First-principles data

r2SCAN predicts that AlZn2SrSi [Imm2] has an E_hull of 0.0 meV atom⁻¹, a cohesive energy Ec of 2.96 eV per atom, a density of states at the Fermi level of 0.22 per eV per atom, a Sommerfeld constant without mass enhancement of 2.60 mJ/(mol K²) and a mass per unit volume of 4.65 g/cm3. r2SCAN gives Hf6WBi2 [P-62m] an E_hull of 64 meV atom⁻¹, a cohesive energy Ec of 5.74 eV per atom, a density of states at the Fermi level of 0.57 per eV per atom, a Sommerfeld constant without mass enhancement of 12.15 mJ/(mol K²), a mass per unit volume of 13.8 g/cm3 and a formation energy with SOC of -0.082 eV per atom. r2SCAN gives PtPd4Sr2Sb3 [P-4m2] an E_hull of 68 meV atom⁻¹, a cohesive energy Ec of 4.08 eV per atom, a density of states at the Fermi level of 0.52 per eV per atom, a Sommerfeld constant without mass enhancement of 12.3 mJ/(mol K²), a mass per unit volume of 8.65 g/cm3 and a formation energy with SOC of -0.738 eV per atom. r2SCAN gives ZnIr3Np2 [R-3m] an E_hull of 0.0 meV atom⁻¹, a cohesive energy Ec of 5.96 eV per atom, a density of states at the Fermi level of 0.78 per eV per atom, a Sommerfeld constant without mass enhancement of 11.04 mJ/(mol K²), a mass per unit volume of 17.27 g/cm3 and a formation energy with SOC of -0.694 eV per atom. r2SCAN gives IrZr6N [P-1] an E_hull of 74 meV atom⁻¹, a cohesive energy Ec of 6.49 eV per atom, a density of states at the Fermi level of 0.53 per eV per atom, a Sommerfeld constant without mass enhancement of 10.08 mJ/(mol K²), a mass per unit volume of 8.08 g/cm3 and a formation energy with SOC of -0.732 eV per atom. r2SCAN predicts that AuRh4Sc5 [P4/mmm] has an E_hull of 11 meV atom⁻¹, a cohesive energy Ec of 5.55 eV per atom, a density of states at the Fermi level of 0.35 per eV per atom, a Sommerfeld constant without mass enhancement of 8.2 mJ/(mol K²), a mass per unit volume of 8.08 g/cm3 and a formation energy with SOC of -1.026 eV per atom. r2SCAN gives Sc4Ir2ZnGa [R-3m] an E_hull of 27 meV atom⁻¹, a cohesive energy Ec of 5.16 eV per atom, a density of states at the Fermi level of 0.43 per eV per atom, a Sommerfeld constant without mass enhancement of 8.08 mJ/(mol K²), a mass per unit volume of 8.33 g/cm3 and a formation energy with SOC of -0.824 eV per atom. r2SCAN predicts that Ga3PtRhSc3Ge [P-6] has an E_hull of 0.0 meV atom⁻¹, a cohesive energy Ec of 4.94 eV per atom, a density of states at the Fermi level of 0.41 per eV per atom, a Sommerfeld constant without mass enhancement of 8.55 mJ/(mol K²), a mass per unit volume of 7.61 g/cm3 and a formation energy with SOC of -0.980 eV per atom. r2SCAN gives Pd3NiTiZrHfAs4 [Pm] an E_hull of 17 meV atom⁻¹, a cohesive energy Ec of 4.94 eV per atom, a density of states at the Fermi level of 0.11 per eV per atom, a Sommerfeld constant without mass enhancement of 2.8 mJ/(mol K²), a mass per unit volume of 8.79 g/cm3 and a formation energy with SOC of -0.830 eV per atom. r²SCAN+U predicts that MnCaSbO6 [P-31c] has an E_hull of 130 meV atom⁻¹, a density of states at the Fermi level of 0.58 per eV per atom, a Sommerfeld constant without mass enhancement of 12.24 mJ/(mol K²), a mass per unit volume of 4.62 g/cm3 and a formation energy with SOC of -1.981 eV per atom. r²SCAN+rVV10 gives InSnSe2 [I4mm] an E_hull of 86 meV atom⁻¹, a cohesive energy Ec of 3.36 eV per atom, a density of states at the Fermi level of 0.29 per eV per atom, a Sommerfeld constant without mass enhancement of 2.68 mJ/(mol K²), a mass per unit volume of 6.32 g/cm3 and a formation energy with SOC of -0.475 eV per atom. r2SCAN gives In3Sc5Ca [P6_3/mcm] an E_hull of 37 meV atom⁻¹, a cohesive energy Ec of 3.71 eV per atom, a density of states at the Fermi level of 0.67 per eV per atom, a Sommerfeld constant without mass enhancement of 14.22 mJ/(mol K²) and a mass per unit volume of 4.67 g/cm3. r2SCAN gives In4CuPdSc2 [Amm2] an E_hull of 43 meV atom⁻¹, a cohesive energy Ec of 3.69 eV per atom, a density of states at the Fermi level of 0.36 per eV per atom, a Sommerfeld constant without mass enhancement of 6.88 mJ/(mol K²) and a mass per unit volume of 7.43 g/cm3. r2SCAN predicts that HfPd6Cu5 [Cmmm] has an E_hull of 30 meV atom⁻¹, a cohesive energy Ec of 4.55 eV per atom, a density of states at the Fermi level of 0.32 per eV per atom, a Sommerfeld constant without mass enhancement of 9.1 mJ/(mol K²), a mass per unit volume of 11.28 g/cm3 and a formation energy with SOC of -0.346 eV per atom. r2SCAN gives Ga3MgCa4 [P4/mmm] an E_hull of 61 meV atom⁻¹, a cohesive energy Ec of 2.70 eV per atom, a density of states at the Fermi level of 0.51 per eV per atom, a Sommerfeld constant without mass enhancement of 9.52 mJ/(mol K²) and a mass per unit volume of 3.20 g/cm3. r2SCAN predicts that Fe3MgP2 [C2/m] has an E_hull of 83 meV atom⁻¹, a cohesive energy Ec of 4.11 eV per atom, a density of states at the Fermi level of 0.35 per eV per atom, a Sommerfeld constant without mass enhancement of 4.98 mJ/(mol K²) and a mass per unit volume of 5.42 g/cm3. r2SCAN gives Zn2Mg4Ba [Cmmm] an E_hull of 22 meV atom⁻¹, a cohesive energy Ec of 1.81 eV per atom, a density of states at the Fermi level of 0.58 per eV per atom, a Sommerfeld constant without mass enhancement of 9.52 mJ/(mol K²) and a mass per unit volume of 3.46 g/cm3. r2SCAN predicts that CuPt6Zr [P4/mmm] has an E_hull of 0.0 meV atom⁻¹, a cohesive energy Ec of 6.10 eV per atom, a density of states at the Fermi level of 0.89 per eV per atom, a Sommerfeld constant without mass enhancement of 16.80 mJ/(mol K²), a mass per unit volume of 17.92 g/cm3 and a formation energy with SOC of -0.611 eV per atom. r2SCAN gives InCu3Sr2 [Fmmm] an E_hull of 114 meV atom⁻¹, a cohesive energy Ec of 3.06 eV per atom, a density of states at the Fermi level of 0.58 per eV per atom, a Sommerfeld constant without mass enhancement of 8.16 mJ/(mol K²) and a mass per unit volume of 5.33 g/cm3. r2SCAN predicts that Bi2Pd8P [Immm] has an E_hull of 43 meV atom⁻¹, a cohesive energy Ec of 4.01 eV per atom, a density of states at the Fermi level of 0.37 per eV per atom, a Sommerfeld constant without mass enhancement of 9.7 mJ/(mol K²), a mass per unit volume of 11.62 g/cm3 and a formation energy with SOC of -0.264 eV per atom. r²SCAN+rVV10 predicts that Sn2CrTl3Se6 [C2/m] has an E_hull of 20 meV atom⁻¹, a cohesive energy Ec of 3.37 eV per atom, a density of states at the Fermi level of 0.32 per eV per atom, a Sommerfeld constant without mass enhancement of 9.0 mJ/(mol K²), a mass per unit volume of 7.36 g/cm3 and a formation energy with SOC of -0.510 eV per atom. r2SCAN gives IrMoHf2 [P4/mmm] an E_hull of 25 meV atom⁻¹, a cohesive energy Ec of 7.00 eV per atom, a density of states at the Fermi level of 0.67 per eV per atom, a Sommerfeld constant without mass enhancement of 6.36 mJ/(mol K²), a mass per unit volume of 15.28 g/cm3 and a formation energy with SOC of -0.636 eV per atom. r2SCAN predicts that Zn2Li8Ge3 [R-3c] has an E_hull of 0.0 meV atom⁻¹, a cohesive energy Ec of 2.48 eV per atom, a density of states at the Fermi level of 0.10 per eV per atom, a Sommerfeld constant without mass enhancement of 3.0 mJ/(mol K²) and a mass per unit volume of 3.42 g/cm3. r2SCAN gives Zn3PtBa4 [Pmm2] an E_hull of 40 meV atom⁻¹, a cohesive energy Ec of 2.65 eV per atom, a density of states at the Fermi level of 0.87 per eV per atom, a Sommerfeld constant without mass enhancement of 16.32 mJ/(mol K²), a mass per unit volume of 5.74 g/cm3 and a formation energy with SOC of -0.360 eV per atom. r2SCAN gives CuPtSc [Cmcm] an E_hull of 120 meV atom⁻¹, a cohesive energy Ec of 5.29 eV per atom, a density of states at the Fermi level of 0.41 per eV per atom, a Sommerfeld constant without mass enhancement of 2.88 mJ/(mol K²), a mass per unit volume of 10.29 g/cm3 and a formation energy with SOC of -0.735 eV per atom. r2SCAN predicts that D019 Co3Mo has an E_hull of 102 meV atom⁻¹, a cohesive energy Ec of 4.85 eV per atom, a density of states at the Fermi level of 0.69 per eV per atom, a Sommerfeld constant without mass enhancement of 6.52 mJ/(mol K²) and a mass per unit volume of 9.82 g/cm3. r2SCAN gives orthorhombic dimanganese boride (Mn2B) [Fddd] an E_hull of 37 meV atom⁻¹, a cohesive energy Ec of 4.49 eV per atom, a density of states at the Fermi level of 0.22 per eV per atom, a Sommerfeld constant without mass enhancement of 1.56 mJ/(mol K²) and a mass per unit volume of 7.29 g/cm3. When it is measured, the density is 7.19 g/cm³ (orthorhombic, FeCrB type, single crystal, X-ray diffraction). When Mn2B (phase not stated) is measured, the Sommerfeld coefficient is 13.761 mJ/(mol K²). r2SCAN predicts that AuAgCu2 [P4/mmm] has an E_hull of 59 meV atom⁻¹, a cohesive energy Ec of 3.51 eV per atom, a density of states at the Fermi level of 0.27 per eV per atom, a Sommerfeld constant without mass enhancement of 2.56 mJ/(mol K²), a mass per unit volume of 12.41 g/cm3 and a formation energy with SOC of 0.003 eV per atom. r2SCAN gives GaRh3Mg3 [Cmmm] an E_hull of 28 meV atom⁻¹, a cohesive energy Ec of 4.04 eV per atom, a density of states at the Fermi level of 0.28 per eV per atom, a Sommerfeld constant without mass enhancement of 4.62 mJ/(mol K²) and a mass per unit volume of 6.60 g/cm3. r2SCAN gives In4YBa3 [P4/mmm] an E_hull of 56 meV atom⁻¹, a cohesive energy Ec of 3.01 eV per atom, a density of states at the Fermi level of 0.61 per eV per atom, a Sommerfeld constant without mass enhancement of 11.52 mJ/(mol K²) and a mass per unit volume of 5.66 g/cm3. r²SCAN+rVV10 gives SnU3Cs3S8 [R-3m] an E_hull of 24 meV atom⁻¹, a cohesive energy Ec of 4.83 eV per atom, a density of states at the Fermi level of 0.27 per eV per atom, a Sommerfeld constant without mass enhancement of 9.4 mJ/(mol K²), a mass per unit volume of 5.25 g/cm3 and a formation energy with SOC of -1.591 eV per atom. r2SCAN predicts that ScPtZn4 [Pmma] has an E_hull of 84 meV atom⁻¹, a cohesive energy Ec of 3.06 eV per atom, a density of states at the Fermi level of 0.40 per eV per atom, a Sommerfeld constant without mass enhancement of 5.64 mJ/(mol K²), a mass per unit volume of 8.46 g/cm3 and a formation energy with SOC of -0.451 eV per atom.